- CsAg3Se2 (C2/m): r2SCAN+SOC (remark: The undoped crystal's own electrons and holes change the coefficient by 10 μV/K or more up to 10¹⁸ per cm³ at 600 K and up to 10¹⁹ at 900 K, and the second set's often at heavier doping and lower temperature too. Those values, of which some even have their sign reversed, hang on the gap, and on giving electrons and holes the same relaxation time. r2SCAN usually makes a gap too narrow. HSE06 gives these bands a gap of 0.94 eV) undoped Seebeck coefficient with scattering by density of states (300 K) -813 μV/K, undoped Seebeck coefficient with scattering by density of states (600 K) -408 μV/K, undoped Seebeck coefficient with scattering by density of states (900 K) -273 μV/K
- RbK2CrF6 (P2_1/c, No. 14): HSE06 hybrid DFT computed least direct gap 6.02 eV
- UPSe (P4/nmm, No. 129): DFT (PBEsol) transverse speed of sound in a polycrystal 2.190 km/s, elastic Debye temperature 269.5 K
- rhombohedral LaAlO3, magnesium-on-aluminum substitution complexed with a magnesium-on-aluminum substitution (MgAl–MgAl): r2SCAN meta-GGA (remark: a level of Mg_Al–Mg_Al may be missing) lowest energy found relative to the nearest pair (charge -2, 5.36 Å apart) -0.17 eV, lowest energy found relative to the nearest pair (charge -2, 5.37 Å apart) -0.18 eV